Calculated properties

When Y3RuAl3Ge2 in P-62m is calculated with DFT-PBE, the net moment is 0.00 μB/atom.
When SeOCl2 in P21 is calculated with r²SCAN+D4, the net moment is 0.00 μB/atom.
When LuMn5Bi6 in R-3 is calculated with DFT-r2SCAN, the net moment is 1.67 μB/atom.
When Cs2TlGaF6 in Fm-3m is calculated with DFT-r2SCAN, the net moment is 0.00 μB/atom.
When tetragonal Ho2Ge2O7 is calculated with DFT-r2SCAN (remark: 4f moments left out), the net moment is 0.00 μB/atom.
When PdInO2 in R-3m is calculated with DFT-r2SCAN, the net moment is 0.00 μB/atom.
We ran r²SCAN+U on K2CrF4 in I4/mmm and found that its net moment is 0.00 μB/atom.
We ran DFT-r2SCAN on Ca5Pd2Sb in I4/mcm and found that its net moment is 0.00 μB/atom.
We ran DFT-r2SCAN on LuIrP in Pnma and found that its net moment is 0.00 μB/atom.
When 2H-LiNbSe2 in P63/mmc is calculated with r²SCAN+rVV10, the net moment is 0.00 μB/atom.
We ran DFT-r2SCAN on K2TaNbO6 in Pm and found that its net moment is 0.00 μB/atom.
When TaNbSe4S2 in Pm is calculated with r²SCAN+rVV10, the net moment is 0.00 μB/atom.
When LiMg2IO6 in R3 is calculated with DFT-PBE, the net moment is 0.00 μB/atom.
We ran DFT-PBE on LaAu in Pnma and found that its net moment is 0.00 μB/atom.
When InOF in Fddd is calculated with DFT-HSE06, the net moment is 0.00 μB/atom.
When Ti2ON in I41/amd is calculated with DFT-PBE, the net moment is 0.00 μB/atom.